Computed values

Calculations on Ti4N [Cmmm] with r2SCAN+rVV10 yield a unit-cell volume of 144.7 Å³ and a number of atoms in the cell of 10.

Calculations on orthorhombic CaFeN3 [Cmcm] with r2SCAN yield a unit cell volume (Z = 4) of 254.8 Å³.

Calculations on rhombohedral CsGeBr3 [R3m] with PBE yield a cell volume V (hexagonal axes, 15 atoms) of 580.9 Å³.

With r2SCAN+rVV10, we obtain for CaMnSi [P4/nmm] a unit cell volume of 123.0 Å³ and a number of formula units Z of 2.